Computed values

Q: What does SevenNet-l3i5 (machine-learned potential) give for CuZrGe (space group No. 129)?
A: The min. optical phonon freq. at Γ (imag. as negative) is 88.28 cm⁻¹.

Task: estimate the PBEsol result for AlCu2 (space group No. 36).
Answer: min. optical phonon freq. at Γ (imag. as negative) 81.96 cm⁻¹

Task: estimate the r2SCAN result for CdAuCs2I (space group No. 129) (6 GPa).
Answer: min. optical phonon freq. at Γ (imag. as negative) 15.97 cm⁻¹

Q: What does EAM (force field) give for 4H hexagonal metallic silver ((0001)-plane biaxial strain: +2%)?
A: The min. optical phonon freq. at Γ (imag. as negative) is 58.06 cm⁻¹.